Simulation summary

r2SCAN run on open-framework silicon (Si24) finished: unit cell volume = 519.7 Å³, number of atoms in the cell = 24
HSE06 run on In5NSb4 (space group I-4) finished: unit-cell volume = 595.7 Å³, number of formula units Z = 2
r2SCAN run on SrCaI4 (space group Cmmm) finished: conventional cell volume (12 atoms) = 551.3 Å³
GFN1-xTB (tight binding) run on GaAlAs2 (space group P3m1) finished: unit cell volume = 91.22 Å³, number of formula units Z = 1, volume per atom = 22.80 Å³
r2SCAN+rVV10 run on C13H14N2O2 (space group P-1) finished: unit cell volume = 568.5 Å³, number of atoms in the cell = 62
r2SCAN+D4 run on CdZn5Se6 (space group P3m1) finished: conventional cell volume = 281.2 Å³, number of atoms in the cell = 12, volume per atom = 23.43 Å³
PET-OMat-S+D3(BJ) (machine-learned potential) run on Mg2HgZn2Se5 (space group R3m) finished: volume of the unit cell (hexagonal axes) = 757.0 Å³, number of formula units Z = 3, volume per atom = 25.23 Å³
PBE+U run on PbBVO5 (space group P31) finished: unit cell volume (24 atoms) = 329.5 Å³
r2SCAN run on Na3CrO4 (space group Pmn21) finished: volume of the conventional unit cell = 232.2 Å³, number of atoms in the cell = 16, volume per atom = 14.51 Å³
rev-vdW-DF2 run on Ge6SnTe8 (space group R-3) finished: volume of the unit cell (hexagonal axes) = 1361 Å³, number of atoms in the cell = 45
PBEsol run on Ni3AgCu2Al8 (space group Pm) finished: unit cell volume = 190.6 Å³, number of atoms in the cell = 14
r2SCAN run on SrCaPbMoO6 (space group Pc) finished: unit cell volume = 284.6 Å³, number of atoms in the cell = 20
r2SCAN+rVV10 run on BiScIrO6 (space group P312) finished: conventional cell volume (Z = 4) = 460.8 Å³
r2SCAN+U run on TlCuO (space group P212121) finished: cell volume V (12 atoms) = 240.2 Å³
r2SCAN+U run on DyFe3(BO3)4 (space group P3121) finished: volume of the unit cell = 594.6 Å³, number of formula units Z = 3, volume per atom = 9.910 Å³
r2SCAN run on Zr3Ir4Ge2Si2 (space group Immm) finished: unit cell volume = 356.0 Å³, number of formula units Z = 2, volume per atom = 16.18 Å³
r2SCAN run on BaAg2SeTe (space group P3m1) finished: cell volume (5 atoms) = 145.4 Å³
PBE run on Ba5PtTlGe (space group Fmmm) finished: volume of the unit cell (Z = 8) = 2544 Å³
r2SCAN run on Mg2Ag5Ga (space group Pbam) finished: unit cell volume (Z = 2) = 276.6 Å³
PBE+U run on AgCrGe2O6 (space group C2/c) finished: unit cell volume (40 atoms) = 495.2 Å³
PBE+U run on EuCo9P4 (space group I4/mcm) finished: unit cell volume (Z = 4) = 673.1 Å³
r2SCAN+U run on Ba2La4CuPtO10 (space group Cmmm) finished: unit-cell volume = 558.7 Å³, number of atoms in the cell = 36
r2SCAN run on CeRh2Si (space group Cmcm) finished: volume of the unit cell = 291.8 Å³, number of atoms in the cell = 16
LDA run on BeHgS2 (space group P-4m2) finished: unit cell volume = 74.47 Å³, number of formula units Z = 1, volume per atom = 18.62 Å³